When ZnYPO (R-3m) is calculated with r2SCAN+SOC, the carrier concentration n = p in the undoped material at 900 K is 1.4e+16 per cm³.

When BeCu2GeS4 (I-42m) is calculated with r2SCAN+SOC (remark: The undoped crystal's own electrons and holes change the coefficient by 10 μV/K or more up to 10¹⁸ per cm³ at 600 K and up to 10¹⁹ at 900 K, and the second set's often at heavier doping and lower temperature too. Those values, of which some even have their sign reversed, hang on the gap, and on giving electrons and holes the same relaxation time. r2SCAN usually makes a gap too narrow. HSE06 gives these bands a gap of 1.53 eV), the carrier concentration n = p in the undoped material at 600 K is 1.2e+17 per cm³ and the carrier concentration n = p in the undoped material at 900 K is 2.5e+18 per cm³.

We ran HSE06+SOC on InAgS2 (R-3m) and found that its carrier concentration n = p in the undoped material at 600 K is 2.7e+16 per cm³ and its carrier concentration n = p in the undoped material at 900 K is 8.6e+17 per cm³.